Simulation summary

VWMo (I4mm) was studied in r²SCAN, where its resistivity ρ at 300 K equals 4 μΩ·cm.

TiNbCN (P2₁/m) was studied in r²SCAN, where its resistivity ρ at 300 K equals 23 μΩ·cm.

Within r²SCAN, Nb₆Ni₁₆Ge₇ (Fm3̄m) is found to have a resistivity ρ at 300 K of 96 μΩ·cm.